DFT results

[r²SCAN with spin–orbit coupling] AlC3NH8Cl2 [#2]: r2SCAN gap with the coupling = 6.12 eV
[r²SCAN with spin–orbit coupling] Ba2ScPaO6 [Fm-3m]: r2SCAN gap with the coupling = 3.51 eV